Computed values

| formula | space group | system | functional | remark | atomic volume [Å^3/atom] |
|---|---|---|---|---|---|
| ScSb2S4Br | C2/m | - | r2SCAN+rVV10 | - | 24.8 |
| PdPbF6 | R-3 | +1% biaxial strain in the (0001) plane | HSE | doubtful: it relaxed to a cell whose proportions differ from the given one's by over 8% | 18.5 |
| LaCu3P2 | P-3m1 | - | PET-OMat-S (machine-learned potential) | - | 16.1 |
| Ru5Ge | P2/m | uniaxial strain ∥ [010]: +1% | HISS | - | 13.4 |
| CeIr3B | Pm-3m | -2.4% (001) biaxial strain | GGA-PBEsol | - | 14.6 |
| AgGaIBr3 | P1 | - | r2SCAN+rVV10 | - | 33.0 |
| Ti2WAl2 | C2/m | +1.2% biaxial strain in the (001) plane | GGA-PBEsol | - | 15.9 |
| Ti6Ga2As | P-62m | - | PET-OMAD-S (machine-learned potential) | - | 16.0 |
| GaSbTe | Pnma | - | r2SCAN+rVV10 | - | 30.1 |
| YFeSbO6 | P312 | - | r2SCAN+U | - | 12.4 |
| PbTiF6 | Fm-3m | - | MACE-MPA-0+D3(BJ) (machine-learned potential) | - | 20.8 |
| Mn4BC | I422 | - | MS-B86bl | - | 8.4 |
| MgZn2O3 | I-4m2 | -1% (110) biaxial strain | GGA-PBEsol | - | 11.8 |
| CaMg14Co | Pm | - | r²SCAN | - | 22.6 |
| Zn3Ga4Al3Ge3N13 | P21 | - | r²SCAN | - | 11.1 |
| TiMo2Cu | P4mm | - | r²SCAN | - | 14.8 |